Computed values

| Crystal | Symmetry | Theory | Result |
|---|---|---|---|
| magnesium manganese(III) oxide | Cc, monoclinic | r2SCAN+U | electron mass (at 5° from c) 1.5 m_e; electron mass (along b) 2.6 m_e; electron mass (at 5° from the normal to the bc plane) 6.1 m_e |
| CuLaBaS3 | Pnma, orthorhombic | r2SCAN meta-GGA | gap slope with pressure -15.3 meV/GPa; theoretical gap slope with log volume 1.00 eV; theoretical least direct gap slope with log volume 1.00 eV; hydrostatic bulk modulus 65.4 GPa |
| Au4Li | Immm, orthorhombic | SevenNet-l3i5 (machine-learned potential) | formation energy -0.3 eV per atom |
| BaRh2Al5 | Immm | r2SCAN meta-GGA | unscreened plasma energy of free electrons 4.61 eV; least unscreened plasma energy over polarisations 3.80 eV; lowest plasmon 12.82 eV; plasmonic quality −ε1/ε2 at 633 nm 0.59; sunlight absorbed by an opaque piece 39 %; daylight through a 10 nm film 41 % |